Calculated properties

Within GGA-PBEsol, orthorhombic FeNi (Fmmm) is found to have a unit cell volume of 345.8 Å³ and a number of formula units Z of 16. HfSnGeSiO8 (P-1) was studied in MACE-MPA-0 (machine-learned potential), where its unit cell volume equals 127.8 Å³, its number of atoms in the cell equals 12 and its volume per atom equals 10.65 Å³. Within r²SCAN, orthorhombic Ba4Pd3Pt (Pmm2) is found to have a unit cell volume (8 atoms) of 242.6 Å³. Within r2SCAN+rVV10, AuIn4Te2 (P-3m1) is found to have a unit cell volume (7 atoms) of 198.3 Å³. hexagonal C2SV4Zn (P-6m2) was studied in HSE, where its unit cell volume equals 90.67 Å³, its number of formula units Z equals 1 and its volume per atom equals 11.33 Å³. monoclinic Cs3Sc2Te6Y (C2/m) was studied in r2SCAN+rVV10, where its unit cell volume equals 878.4 Å³ and its number of atoms in the cell equals 24. Within r2SCAN+rVV10, trigonal LuNaSe2 (P-3m1) is found to have a unit cell volume of 97.76 Å³ and a number of formula units Z of 1. Within r²SCAN, orthorhombic B3CuNb3 (Cmcm) is found to have a unit cell volume (28 atoms) of 318.9 Å³ and a volume per atom of 11.39 Å³.